Calculated properties

Pm3̄m HoMg(110) deposited on Pnnm RuAs₂(010) / r²SCAN+rVV10 / closest atomic contact across the interface: 2.56 Å / interfacial dipole energy: -1.19 eV
LaTa5N4 (P63/mmc) / DFT-r2SCAN / magnetic moment: 0.0 μB per atom
monoclinic Cs₂CaCd₂Se₄ (No. 12) / r²SCAN+rVV10 / main component V_zz of the EFG tensor at Cs: -4.25 ×10²¹ V/m² / (V_xx − V_yy)/V_zz at the Cs site: 0.22 / modulus of the cesium nuclear quadrupole coupling e²Qq/h: 0.352 MHz / maximum cesium nuclear quadrupole resonance (NQR) frequency: 0.075 MHz / main component V_zz of the EFG tensor at Ca: 3.28 ×10²¹ V/m² / (V_xx − V_yy)/V_zz at the Ca site: 0.22
MnGeO3 (Pbca) / BLYP (remark: in its own antiferromagnetic order) / magnetic moment: 0.0 μB per atom
tetragonal ZrAgIn₂ (No. 123) / LAK / formation energy per atom: -0.2 eV per atom
wurtzite BP, (0001) biaxial strain, ε = -3% / DFT-PBEsol / elastic strain energy: 32.80 meV/atom / average of the two in-plane principal stresses (tension taken as positive): -16.00 GPa
monoclinic ScBr₂I (No. 12), (001) biaxial strain, ε = -1.2% / r²SCAN+D3(BJ) / calculated direct band gap: 2.905 eV
trigonal Cu₂Al (No. 164) / DFT-PBEsol / mean atomic volume: 12 Å3/atom
orthorhombic MgVO₃ (No. 62) / r²SCAN+U / ρ: 4.30 g/cm^3 / E_compound − E_competing phases: 79 meV/atom
rhombohedral InSnSb₂ (No. 166) / HISS / mean atomic volume: 28 Å3/atom
amorphous Sb₂₅Ge₁₀Se₅₅Te₁₀ / r²SCAN+rVV10 (remark: a learned potential made the glass; its conductivities tend to be high) / amorphous limit of thermal conductivity (Cahill–Pohl) at 300 K: 0.25 W/m-K / high-T Cahill-Watson-Pohl minimum thermal conductivity: 0.25 W/m-K / longitudinal sound velocity v_l: 2.11 km/s / shear wave velocity: 1.16 km/s
monoclinic LaPdScSe₃ (No. 11), electron transport / HSE06 with spin–orbit coupling / absolute Seebeck coefficient S(T = 300 K) at doping level N = 1e+18 cm⁻³: -390 μV K⁻¹ / absolute Seebeck coefficient S(T = 300 K) at doping level N = 1e+19 cm⁻³: -233 μV K⁻¹ / absolute Seebeck coefficient S(T = 300 K) at doping level N = 1e+20 cm⁻³: -76 μV K⁻¹
amorphous 36.1Nb₂O₅-36.7BaO-27.2SiO₂ (mol%) / r²SCAN+rVV10 (remark: a learned potential made the glass) / ion-clamped dielectric constant: 3.59 / static dielectric constant: 15.7
monoclinic CeFeSb₂ (No. 12) / DFT-r2SCAN / convex hull distance ΔE_hull: 79 meV/atom / cohesive energy: 4.07 eV per atom / ρ: 7.37 g/cm^3 / DFT+SOC formation energy: -0.639 eV per atom
triclinic BaPt₆B₃ (No. 1) / DFT-r2SCAN / Re ε_r at 633 nm wavelength: 2.3 / imaginary permittivity ε″ at 633 nm: 19
2H-MoSeS, V_S / r²SCAN+rVV10 with HSE06 band edges / ZPL position for hole capture by a center of charge -1: 1.00 eV / E_rel (h⁺ capture at q = -1): 0.07 eV / E_em (radiative h⁺ capture, initial charge -1): 0.93 eV / FWHM at 300 K of the luminescence from hole capture by a centre of charge -1: 0.14 eV